We ran r2SCAN+U on RbNiF4 (Pmma) and found that its unit cell volume is 171.6 Å³ and its number of formula units Z is 2.
We ran PET-MAD-S 1.6 (machine-learned potential) on Al2BIr6 (Fm-3m, no. 225) and found that its unit cell volume (Z = 4) is 489.0 Å³.
We ran DFT-PBEsol on CaH4Pb (Pmn2_1, no. 31) and found that its unit cell volume is 148.5 Å³ and its number of formula units Z is 2.
When Cu5Ni2Zn4 (I4/mmm, no. 139) is calculated with DFT-r2SCAN, the unit cell volume is 261.1 Å³ and the number of formula units Z is 2.
When monoclinic potassium chlorate is calculated with DFT-r2SCAN, the unit cell volume (Z = 2) is 170.4 Å³.
We ran r2SCAN+rVV10 on GeSSeSn (P2_1/m, no. 11) and found that its unit cell volume is 193.7 Å³ and its number of formula units Z is 2.
We ran DFT-r2SCAN on Al7Ce2 (Imma, no. 74) and found that its unit cell volume is 729.4 Å³ and its number of formula units Z is 4.
When AlCdSbSe (R3m, no. 160) is calculated with HSE06+D3, the unit cell volume (hexagonal axes) is 333.0 Å³, the number of formula units Z is 3 and the volume per atom is 27.75 Å³.